Simulation summary

| crystal | symmetry | theory | result |
|---|---|---|---|
| RuAl14 | P42/mnm | r2SCAN | main component V_zz of the EFG tensor at Ru 1.37 ×10²¹ V/m²; asymmetry parameter η of the Ru EFG tensor 0.30; absolute value of the nuclear quadrupole coupling constant of ruthenium 15.3 MHz; frequency of the uppermost Ru NQR line 4.50 MHz |
| Ge1 Hf1 N4 Si1 | Cm | DD-r2SCANH | theoretical width of the largest electronic gap close to E_F 3.305 eV; theoretical energy gap between occupied and unoccupied states 3.305 eV |
| La3Au2Ga4 | C2/m | r2SCAN | average volume per atom 24 Å^3/atom |
| Cs2Mn(SO4)2·6H2O | P21/c | r2SCAN+U | C46 -0.2 GPa |